Compound & Space group & Functional & Other spins edge below the valence band top [eV] & Other spins edge above the conduction band bottom [eV] \\
\hline
monoclinic CuAg$_2$BaF$_6$ & P2$_1$/c & r2SCAN+U & 0.03 & 0.28 \\
Cr3Al & Fm-3m & r2SCAN meta-GGA & 0.06 & 0.19 \\
rhombohedral RhCo$_2$RbCl$_8$ & R-3 & r2SCAN+U+rVV10 & 0.00 & 0.12 \\
monoclinic Ca$_4$Mg$_4$O$_{17}$P$_4$F$_3$ & C2 & r2SCAN meta-GGA & 0.02 & 4.64 \\
orthorhombic VK$_5$I$_8$ & Cmmm & r2SCAN+U+rVV10 & 0.03 & 1.27 \\